Formula & Symmetry & Functional & Result \\
\hline
In7SnO12 & R-3 & r²SCAN & ρ(300 K) 11.2 uOhm cm \\
Ni5CuB2 & Immm & r²SCAN & n(Ni 3d) per atom summed over filled states 8.8; centre of gravity of the occupied Ni 3d states with respect to the Fermi energy -2.28 eV; n(Cu 3d) per atom summed over filled states 9.8; centre of gravity of the occupied Cu 3d states with respect to the Fermi energy -2.70 eV; n(B 2p) per atom summed over filled states 2.7; centre of gravity of the occupied B 2p states with respect to the Fermi energy -4.76 eV \\